DFT results

monoclinic Al2 Ga1 In1 O6 (#15), at 300 kelvin by r2SCAN -> a-axis lattice thermal conductivity 5.8 W m⁻¹ K⁻¹, κL,b 5.1 W m⁻¹ K⁻¹, lattice part of the thermal conductivity along c 7.5 W m⁻¹ K⁻¹
rhombohedral Cd1 La6 Y1 (#155) by linear response in PBEsol (remark: relaxed again into space group Fm-3m) -> electron-phonon coupling strength 1.07
tetragonal P4 Si1 Sn1 Zn2(101) surface (#82), top layer half a layer of Zn, then P, from the bulk band edges by r2SCAN -> VBM depth below vacuum 5.17 eV
tetragonal Fe1 K2 O7 P2 (#113) by r²SCAN+U -> dNN(P–O) 1.50 Å, dNN(Fe–O) 2.00 Å, dNN(K–O) 2.75 Å
monoclinic Cu2 S2 Si1 Te2 Zn1 (#5) by r2SCAN -> theoretical density 5.08 g cm⁻³, energy relative to the most stable decomposition products 77 meV per atom, cohesive energy (E_coh) 3.43 eV/atom
delafossite CuFeO2 by r²SCAN+U+rVV10 -> theoretical density 5.54 g cm⁻³, energy relative to the most stable decomposition products 10 meV per atom; vs experimental value: density = 5.503 g/cm³ (delafossite, calculated from lattice constants, X-ray cell)
orthorhombic Ba1 Ga4 O7 (#31), Sn on the Ga site, Wyckoff site 4b, x = 0.12, y = 0.68, z = 0.5, growth conditions minimizing the defect formation energy by r²SCAN with HSE06 band edges -> ΔHf (EF = E_VBM + Eg/2) 0.11 eV
tetragonal Ag1 Al3 As2 Te2 (#115), Te on the As site, at the chemical potential limit most favorable to the defect by r²SCAN+rVV10 with HSE06 band edges -> ΔHf (EF = E_VBM + Eg/2) 0.69 eV